First-principles data

| formula | space group | case | functional | remark | heat of formation [eV per atom] | expt. |
|---|---|---|---|---|---|---|
| Cu2Ti3Nb2O12 | P-1 | no spin | HSE06 hybrid DFT | - | -2.58 | - |
| HoTbCs2S4 | P-3m1 | - | r²SCAN+rVV10 | - | -2.18 | - |
| antifluorite sodium telluride | - | - | B3LYP | - | -1.18 | formation enthalpy = -334.7 kJ/mol (cubic, 298 K) |
| Ca7NbSi2N9 | P21/m | - | r2SCAN meta-GGA | - | -1.40 | - |
| LaPdIn2Si | Imm2 | - | r²SCAN+SOC | - | -0.63 | - |
| AlNb5 | Cmmm | - | r2SCAN meta-GGA | - | -0.13 | - |
| Li2Ag3NaSb2 | P3m1 | - | PET-OMat-S (machine-learned potential) | - | -0.26 | - |
| Ga2RuLi | Fm-3m | - | r2SCAN meta-GGA | - | -0.36 | - |
| KTeS3 | P-1 | - | r²SCAN+rVV10 | - | -0.52 | - |
| Sc2InAl2N5 | R3m | - | DFT (PBEsol) | - | -1.23 | - |
| NpPrK2O6 | Fm-3m | - | r2SCAN meta-GGA | - | -2.78 | - |
| Al5NiY | P4/mmm | - | r2SCAN meta-GGA | - | -0.48 | - |
| Pt7Ni4 | P-1 | - | r2SCAN meta-GGA | - | -0.09 | - |
| GaN | R3m | - | r2SCAN meta-GGA | - | -0.65 | GaN (P63mc): formation enthalpy = -37.7 kcal/mol, or -0.817 eV/atom (standard heat of formation extracted from N2 equilibrium pressure curve, equilibrium N2 pressure) |
| CsPCl6 | F-43m | - | DFT-LDA | - | -1.40 | - |
| MnCr4V3 | P4/mmm | - | r2SCAN meta-GGA | - | -0.01 | - |
| Cu2Pt3Ba | P6/mmm | - | DFT-LDA | - | -0.49 | - |
| GaNi2 | C2/m | - | r2SCAN meta-GGA | - | -0.33 | - |
| Nb1.25Fe0.75O5 | C2/c | random alloy | r2SCAN meta-GGA | - | -2.14 | - |
| V4TiO12 | P213 | - | r²SCAN+U | - | -2.44 | - |
| Y3ZrIr4 | P4/mmm | - | MS2 | doubtful: it includes the strain energy of another functional's geometry | -0.74 | - |
| NiHfP | P63/mmc | - | DFT (PBEsol) | - | -1.16 | - |
| YbYGe2O7 | C2 | - | r2SCAN meta-GGA | - | -2.73 | - |
| Rb2GeAs2 | Ibam | - | r²SCAN+rVV10 | - | -0.52 | - |